1. HfZrB4 (Pmmm): DFT (r2SCAN) distance to the convex hull 0.0 meV per atom, cohesive energy of the solid 7.20 eV atom⁻¹, DOS(E_F) 0.09 per eV per atom, band value of the electronic specific heat coefficient 1.32 mJ/(mol K²), crystallographic density D_x 8.59 g/cm³, heat of formation with spin-orbit effects included -1.065 eV atom⁻¹
2. SrPd₃Be₂ intermetallic (P6/mmm): DFT (r2SCAN) distance to the convex hull 0.0 meV per atom, cohesive energy of the solid 4.22 eV atom⁻¹, DOS(E_F) 0.29 per eV per atom, band value of the electronic specific heat coefficient 4.08 mJ/(mol K²), crystallographic density D_x 7.50 g/cm³